Computed values

Q: What does r2SCAN meta-GGA give for BCo$_{3}$FeLa (#191)?
A: The electrons per atom (filled shells, Co 3d) is 7.8, the band centre from the Fermi level (filled shells, Co 3d) is -1.93 eV, the electrons per atom (filled shells, B 2p) is 2.7 and the band centre from the Fermi level (filled shells, B 2p) is -3.87 eV.

Task: estimate the r²SCAN+U+rVV10 result for CsBiMnCl6 (P312) (remark: the magnetic order is undecided).
Answer: magnetic moment 0.56 μB per atom

Task: estimate the r2SCAN meta-GGA result for PrDyS3 (Pnma) (remark: 4f levels left out).
Answer: energy above hull 1 meV/atom and density 5.77 g/cm³

Q: What does r²SCAN+U give for cobalt(II) tellurite (CoTeO$_{3}$) (#62) (T = 300 K)?
A: The lattice thermal conductivity (a) is 3.3 W/(m K), the lattice thermal conductivity (b) is 4.0 W/(m K) and the lattice thermal conductivity (c) is 2.9 W/(m K).

Q: What does r2SCAN meta-GGA give for a neutral Nb vacancy (V$_{\mathrm{Nb}}$) in CaLaNbO$_{6}$Sr (#7) (at the Nb-rich extreme)?
A: The formation energy is 15.88 eV.

Task: estimate the r²SCAN+U result for Fe2PdO5 (C2/c) (at 300 K).
Answer: lattice thermal conductivity (a) 9.4 W/(m K), lattice thermal conductivity (b) 10 W/(m K) and lattice thermal conductivity (c) 11 W/(m K)

Q: What does r²SCAN+U give for FeGa$_{4}$LiO$_{8}$ (#10)?
A: The volume is 10.2 Å³ per atom.

Task: estimate the r2SCAN meta-GGA result for Ca2FeIr3Ga4 (P-4m2).
Answer: states at Fermi level with spin-orbit coupling 0.41 per eV per atom

Q: What does r2SCAN meta-GGA give for MoTa$_{3}$W$_{2}$ (#123)?
A: The plasma frequency is 7.35 eV, the rms Fermi velocity is 6.92 ×10⁵ m/s, the resistivity times mean free path is 7.26 ×10⁻¹⁶ Ω m², the lowest plasma frequency is 6.48 eV, the highest plasma frequency is 7.74 eV and the resistivity times mean free path along best axis is 6.45 ×10⁻¹⁶ Ω m².

Task: estimate the r2SCAN meta-GGA result for the (010) surface of SnB4S7 (Pmn21) (ending in Sn over B2S2, from the bulk band edges).
Answer: surface ionization energy 4.87 eV

Q: What does r2SCAN meta-GGA give for As$_{3}$Pd$_{3}$Sr$_{2}$ (#71)?
A: The unscreened plasma energy of free electrons is 3.31 eV, the least unscreened plasma energy over polarisations is 2.59 eV, the lowest plasmon is 13.71 eV, the sunlight absorbed by an opaque piece is 53 %, the daylight through a 10 nm film is 41 % and the width of hyperbolic range is 0.00 eV.

Q: What does r2SCAN meta-GGA give for Al$_{3}$AuY (#62)?
A: The electrons per atom (filled shells, Y 4d) is 2.3, the band centre from the Fermi level (filled shells, Y 4d) is -2.18 eV, the electrons per atom (filled shells, Au 5d) is 9.5, the band centre from the Fermi level (filled shells, Au 5d) is -6.53 eV, the electrons per atom (filled shells, Al 3p) is 2.3 and the band centre from the Fermi level (filled shells, Al 3p) is -3.66 eV.

Q: What does r2SCAN meta-GGA give for Ge$_{2}$LiN$_{3}$ (#36) (T = 300 K)?
A: The lattice thermal conductivity (a) is 42 W/(m K), the lattice thermal conductivity (b) is 54 W/(m K) and the lattice thermal conductivity (c) is 62 W/(m K).

Q: What does HSE06 hybrid DFT give for Mg2Sn3O8 (P63mc)?
A: The computed least direct gap is 4.03 eV, the computed band gap with spin-orbit coupling is 4.03 eV, the density is 5.62 g/cm³ and the energy above competing phases is 64 meV/atom.

Q: What does r2SCAN meta-GGA give for ordered Hf$_{0.5}$Ti$_{1.5}$As (#107)?
A: The formation energy is -0.95 eV per atom.

Q: What does r2SCAN meta-GGA give for SrHfIrAl (F-43m)?
A: The electron effective mass is 0.75 electron masses.